Simulation summary

formula  space group  system  functional  result
ZrO₂  Pca2₁  substitutional K impurity at the Zr site (K_{Zr})  r2SCAN with HSE06 band edges  ZPL position for electron capture by a center of charge -2 3.88 eV; relaxation energy for electron capture in charge state -2 1.39 eV; mean energy of the phonons coupled to electron capture by a center of charge -2 64 meV; lower bound on the Huang–Rhys factor S for electron capture in charge state -2 21.8; classical electron capture barrier for charge state -2 1.12 eV; PL band maximum ħω_max for radiative capture of a CBM electron in charge state -2 2.49 eV
NbW₃(PO₄)₆  P1  -  r2SCAN+U  electron effective mass at 11° from the c axis 2.5 m_e; electron effective mass at 16° from the normal to the bc plane 3.3 m_e; conduction-band effective mass at 21° from [111̄] 7.2 m_e
Rb₂LiCrCl₆  P3̄m1  -  r2SCAN+U+rVV10  mh (∥ ab) 6.5 m_e; mh* (∥ c) 6.2 m_e
Hg₂AuInS₄  I4̄2m  -  r2SCAN+rVV10  mean net atomic charge of Hg from Bader analysis 0.58 e; mean net atomic charge of Au from Bader analysis 0.19 e; mean net atomic charge of In from Bader analysis 1.32 e; mean net atomic charge of S from Bader analysis -0.67 e
AgZn₂AlS₄  I4̄2m  temperature: 300, mass of: Zn, mass: 112.4  Boltzmann equation in the hybrid HSE06, with Zn's mass set to 112.4  average κL at 300 K (HSE06 BTE, one element's mass modified) 5.16 W m-1 K-1; largest eigenvalue of the κl tensor at 300 K (Peierls–Boltzmann equation, HSE06, mass of one species rescaled) 5.65 W m-1 K-1; smallest eigenvalue of κ_lat (HSE06, phonon BTE, T = 300 K, one element's mass altered) 4.17 W m-1 K-1; lattice thermal conductivity anisotropy ratio κ_max/κ_min at 300 K (BTE, HSE06, one element's mass changed) 1.36; average isotopically pure lattice thermal conductivity at 300 K (BTE, HSE06, atomic mass of one element changed) 5.23 W m-1 K-1; HSE06-BTE average phonon linewidth normalized by frequency at 300 K with mass substitution on one element 2.32 %
(111̄) Lu₅Ru₂O₁₂ surface  C2/m  top layer Lu, then 2 O, from the bulk band edges  r2SCAN meta-GGA  surface EA 4.51 eV
PaOBr2  R3m  -  r2SCAN+rVV10  Pa-projected spin moment magnitude from a calculation with spin-orbit coupling 0.58 Bohr magnetons; spin contribution to the total magnetic moment with SOC 0.94 μB per formula unit
YAlB₂O₆  C2/c  -  DD-RSH-CAM with spin-orbit coupling  theoretical DD-RSH-CAM minimum direct gap minus fundamental gap 0.02 eV